We ran derived from AMSET without the carriers' screening of phonons (r2SCAN's bands fitted to HSE06's, with spin-orbit coupling), and from the phonons' Boltzmann equation (r2SCAN+rVV10) on SnPbS2 (space group Pmc2_1, No. 26) and found that its peak p-type ZT at 600 K with the lattice thermal conductivity scaled from 300 K is 0.334.
When Sn2Rb2S3 (space group P2_1/c, No. 14) (temperature: 300) is calculated with derived from AMSET without the carriers' screening of phonons (r2SCAN's bands fitted to HSE06's, with spin-orbit coupling), and from the phonons' Boltzmann equation (r2SCAN+rVV10), the peak p-type ZT at 600 K with the lattice thermal conductivity scaled from 300 K is 0.201.